WHgO4 in #15 by HSE -> calculated band gap 3.72 eV
GaAcO3 in #8 by GGA-PBEsol -> optical permittivity ε_opt 4.32, frequency of the lowest Γ-point optical mode 109 cm^-1, maximum phonon frequency ω_max at Γ (with NAC) 710 cm^-1, combined spectral width of the hyperbolic regions 403 cm^-1, wavenumber of the lowest infrared-active vibration 109 cm^-1
Au4Ba5Te3 in #164 by r²SCAN+rVV10 -> crystal density 7.30 g/cc, decomposition energy ΔE_d (compound minus competing phases) 19 meV per atom, cohesive energy per atom 4.25 eV per atom, electronic DOS g(E_F) 0.11 per eV per atom
pyrite-type CoPS by r²SCAN -> G 139.4 GPa, E 324 GPa
MgAgKTe2 in #119 by HSE -> calculated min. direct gap 2.37 eV
CrSeCl in #216 by r²SCAN+rVV10 -> crystal density 4.26 g/cc, decomposition energy ΔE_d (compound minus competing phases) 11 meV per atom, cohesive energy per atom 3.76 eV per atom
WCs2O4 in #164 by r²SCAN -> heat of formation -2.36 eV per atom
ZnNd2BaO5 in #140 by r²SCAN (remark: 4f levels left out) -> calculated band gap 3.50 eV